Calculations on Mg₂Hg₂Zn₃CdS₈ in Pm with DFT (r2SCAN) yield a conventional cell volume of 361.1 Å³, a number of formula units Z of 1 and a volume per atom of 22.57 Å³.

With r2SCAN+rVV10, we obtain for BeBrF in Pnma a conventional cell volume (Z = 4) of 222.8 Å³ and a volume per atom of 18.57 Å³.

Calculations on Pt₂Cu in I4/mmm with BEEF-vdW yield a conventional cell volume (6 atoms) of 88.50 Å³.

With DFT (PBEsol), we obtain for Co3Ni4 in I4/mmm a conventional cell volume of 144.9 Å³ and a number of atoms in the cell of 14.

With DFT (r2SCAN), we obtain for YScS2 in R-3m a conventional cell volume (hexagonal axes) of 232.7 Å³ and a number of atoms in the cell of 12.

With DFT (r2SCAN), we obtain for Li₂AuSn₂ in I4₁/amd a conventional cell volume (Z = 4) of 427.8 Å³.

Calculations on TiMoCo₆ in P6̄m2 with MACE-MPA-0 (machine-learned potential) yield a conventional cell volume of 93.16 Å³ and a number of formula units Z of 1.

With DFT (r2SCAN), we obtain for Ta6Nb6Pd3Pt in R3 a conventional cell volume (hexagonal axes, 48 atoms) of 829.8 Å³ and a volume per atom of 17.29 Å³.

Calculations on SrCaCdAsP in Cmc2₁ with SOGGA yield a conventional cell volume of 493.1 Å³, a number of atoms in the cell of 20 and a volume per atom of 24.65 Å³.

Calculations on CsRbFe₂Te₄ in P2/c with r2SCAN+rVV10 yield a conventional cell volume of 579.8 Å³ and a number of atoms in the cell of 16.

With hybrid DFT (HSE06), we obtain for ScZr4TiGe4 in P4/m a conventional cell volume of 188.6 Å³ and a number of formula units Z of 1.

With GFN1-xTB (tight binding), we obtain for GaN in P-6m2 a conventional cell volume (2 atoms) of 23.33 Å³ and a volume per atom of 11.66 Å³.

With PET-OMat-S (machine-learned potential), we obtain for TiAu₂ in P4/nmm a conventional cell volume of 105.1 Å³ and a number of atoms in the cell of 6.

With PET-MAD-S 1.6 (machine-learned potential), we obtain for PbGe₃ in P3m1 a conventional cell volume (Z = 2) of 220.9 Å³.

With OFR2, we obtain for Ti₂Ni₂In in P4/mbm a conventional cell volume of 145.5 Å³, a number of atoms in the cell of 10 and a volume per atom of 14.55 Å³.

With DFT (r2SCAN), we obtain for CaPt₃Si in I4mm a conventional cell volume (Z = 2) of 177.8 Å³.

Calculations on NiTcF₆ in Pn3̄ with r2SCAN+U yield a conventional cell volume of 425.9 Å³, a number of formula units Z of 4 and a volume per atom of 13.31 Å³.

Calculations on C15 ZrCr₂ with SG4 yield a conventional cell volume of 351.7 Å³, a number of atoms in the cell of 24 and a volume per atom of 14.65 Å³.

With DFT (r2SCAN), we obtain for Hf2V3Ga in R-3m a conventional cell volume (hexagonal axes) of 301.9 Å³ and a number of formula units Z of 3.

Calculations on AgPdO2 in Pmmm with DFT (r2SCAN) yield a conventional cell volume (Z = 1) of 54.52 Å³ and a volume per atom of 13.63 Å³.

Calculations on Au₇Al in Fm3̄m with PET-OMat-S (machine-learned potential) yield a conventional cell volume (Z = 4) of 563.6 Å³.

With DFT (r2SCAN), we obtain for V₃Hf₃GeSi₂ in P6̄2m a conventional cell volume of 149.9 Å³, a number of atoms in the cell of 9 and a volume per atom of 16.66 Å³.

With DFT (r2SCAN), we obtain for NaCu₃Ti₄O₁₂ in P1̄ a conventional cell volume of 433.6 Å³ and a number of formula units Z of 2.

Calculations on RuS₂ in Pnnm with DFT (PBEsol) yield a conventional cell volume of 89.89 Å³ and a number of formula units Z of 2.